Computed values

CoSn$_2$(110) grown on Ca$_2$Si(001)
functional: r2SCAN+rVV10
shortest film–substrate distance: 2.23 Å
interfacial dipole: 1.99 eV